[HSEsol] PdCuTe4 [P2/m]: unit-cell volume (Z = 1) = 141.8 Å³
[PET-OMat-S (machine-learned potential)] BaLa2HfO6 [P4/mmm]: unit-cell volume = 179.5 Å³, number of formula units Z = 1
[r2SCAN+U] MgMnO2 [P2_1/m]: unit-cell volume = 162.4 Å³, number of atoms in the cell = 16
[r2SCAN meta-GGA] FeAs [P6_3/mmc]: unit-cell volume (4 atoms) = 60.28 Å³, volume per atom = 15.07 Å³